Simulation summary

We ran HSE06 on tetragonal AlMg2AgS4 (space group No. 121) and found that its unit cell volume is 353.1 Å³, its number of atoms in the cell is 16 and its volume per atom is 22.07 Å³.